Calculated properties

crystal, space group, functional, result
Zr-Sn compound Zr2Sn, #140, optB86b-vdW, cell volume (12 atoms) 271.6 Å³
Li-Mn-Ni-Sn compound LiMnNiSn, #216, r2SCAN meta-GGA, unit cell volume (16 atoms) 227.0 Å³
Mg-Hf-Pd compound MgHfPd2, #123, r2SCAN meta-GGA, unit cell volume 69.50 Å³; number of formula units Z 1
Ni2Si, Pnma, DFT (PBEsol), volume of the conventional unit cell 127.4 Å³; number of formula units Z 4
wurtzite SiGe, #186, r2SCAN meta-GGA, unit cell volume (4 atoms) 85.21 Å³; volume per atom 21.30 Å³
Sc6SiGe2Se3, #12, DFT (PBEsol), unit cell volume 479.0 Å³; number of formula units Z 2
ZrNb2Mo3Co7, R3m, DFT (PBEsol), "cell volume (hexagonal axes, 39 atoms) 504.8 Å³; volume per atom 12.94 Å³"
silver bismuth telluride, #166, r2SCAN+D4, volume of the conventional unit cell (hexagonal axes) 350.0 Å³; number of atoms in the cell 12
InAl3P2Sb2, R3m, r2SCAN meta-GGA, unit cell volume (hexagonal axes) 626.7 Å³; number of formula units Z 3
calcium chromium niobium oxide (Ca2CrNbO6), #14, r2SCAN+U, volume of the unit cell 230.4 Å³; number of atoms in the cell 20
Nb-Rh-Au compound Nb6RhAu, #200, r2SCAN meta-GGA, cell volume 139.1 Å³; number of formula units Z 1
tetragonal tantalum oxyphosphate, -, r2SCAN meta-GGA, cell volume V 166.2 Å³; number of formula units Z 2; volume per atom 11.87 Å³
Pb2CdSTe2, I4/mmm, DFT (PBEsol), conventional cell volume (Z = 2) 358.4 Å³
magnesium iridium fluoride (MgIrF6), #148, r2SCAN meta-GGA, unit cell volume (hexagonal axes) 299.0 Å³; number of atoms in the cell 24
Cu2AlGaSe2Te2, #5, SCAN+rVV10, cell volume (16 atoms) 384.8 Å³; volume per atom 24.05 Å³
LaGa2, P6/mmm, DFT (PBEsol), cell volume (3 atoms) 69.79 Å³
Ag2BrCl, #123, PET-OMAD-S+D3(BJ) (machine-learned potential), cell volume 82.59 Å³; number of atoms in the cell 4
In2GaAsSb2, #44, DFT (PBEsol), cell volume V 291.9 Å³; number of atoms in the cell 12; volume per atom 24.32 Å³
zinc mercury sulfide (ZnHgS2), #115, DFT (PBE), volume of the conventional unit cell 94.36 Å³; number of formula units Z 1
Sr-Mg-La-In compound SrMgLaIn, #99, DFT (PBEsol), cell volume (4 atoms) 126.7 Å³; volume per atom 31.69 Å³
Sc2Zr2FeRuCo2, #107, r2SCAN meta-GGA, conventional cell volume 253.3 Å³; number of atoms in the cell 16; volume per atom 15.83 Å³
aluminum zirconium carbide (AlZrC2), #166, r2SCAN meta-GGA, volume of the unit cell (hexagonal axes) 138.1 Å³; number of formula units Z 3; volume per atom 11.51 Å³
CsRbH2Cl4, #97, r2SCAN+rVV10, volume of the conventional unit cell (16 atoms) 437.6 Å³
MgNi2Ga, Fm-3m, r2SCAN meta-GGA, cell volume (16 atoms) 199.9 Å³; volume per atom 12.49 Å³
thulium magnesium sulfide (Tm5Mg2S8), #139, r2SCAN meta-GGA, unit cell volume (30 atoms) 618.9 Å³
CoV2S2Se2, #8, PET-OMat-S (machine-learned potential), unit cell volume 219.0 Å³; number of formula units Z 2
TmPt2, Fd-3m, revPBE, conventional cell volume (Z = 8) 453.4 Å³
hexagonal close-packed vanadium, -, DFT-LDA, volume of the conventional unit cell 25.80 Å³; number of atoms in the cell 2
La3AuN3, P4/mmm, SOGGA, cell volume V (7 atoms) 124.0 Å³
CuAu-ordered GaAlAs2, #115, PET-OMat-S (machine-learned potential), unit-cell volume 94.71 Å³; number of formula units Z 1
Ag5Al25Se2S38, #5, HSE06 hybrid DFT, volume of the conventional unit cell 2605 Å³; number of formula units Z 2
Ag2BeSiS4, I-4, r2SCAN meta-GGA, volume of the unit cell 305.8 Å³; number of formula units Z 2